At the r2SCAN level, Sr6Ga2N [Fm-3m, No. 225] shows a conventional cell volume (36 atoms) of 1179 Å³.

According to rVV10, In2CdF4 [I4/mmm, No. 139] has a conventional cell volume (14 atoms) of 243.1 Å³.

At the r2SCAN+rVV10 level, Na3NpGe2Se6 [C2/m, No. 12] shows a conventional cell volume of 576.0 Å³, a number of formula units Z of 2 and a volume per atom of 24.00 Å³.

According to r2SCAN, Ta3Sn [Pm-3n] has a conventional cell volume of 148.9 Å³ and a number of formula units Z of 2.

According to SCAN+rVV10, Si3Ge [Fm-3m, No. 225] has a conventional cell volume of 241.5 Å³, a number of formula units Z of 4 and a volume per atom of 15.09 Å³.

At the r2SCAN level, HfRuCoP2 [I-4m2, No. 119] shows a conventional cell volume of 134.1 Å³, a number of formula units Z of 2 and a volume per atom of 13.41 Å³.

At the r2SCAN level, Sc5Ge3 [P6_3/mcm, No. 193] shows a conventional cell volume (16 atoms) of 321.9 Å³.

According to r2SCAN+D4, In2AlGaSe2Te2 [Pm, No. 6] has a conventional cell volume of 242.9 Å³ and a number of formula units Z of 1.

According to r2SCAN+rVV10, KOs2O5(OH) [Cc, No. 9] has a conventional cell volume (40 atoms) of 535.2 Å³.

At the PBEsol level, In4GaP4Bi [R3m, No. 160] shows a conventional cell volume (hexagonal axes) of 794.7 Å³ and a number of formula units Z of 3.

At the SevenNet-0 (machine-learned potential) level, iridium oxide (IrO2) [P4_2/mnm, No. 136] shows a conventional cell volume (Z = 2) of 65.97 Å³.

According to SevenNet-0 (machine-learned potential), Sc4TeS2 [Cmcm] has a conventional cell volume of 572.2 Å³ and a number of atoms in the cell of 28.